Computed values

| Crystal | Method | Surface energy in the random phase approximation [J/m²] |
|---|---|---|
| L10 TiGa | RPA on RPBE's orbitals, for r2SCAN's lowest face | 1.72 |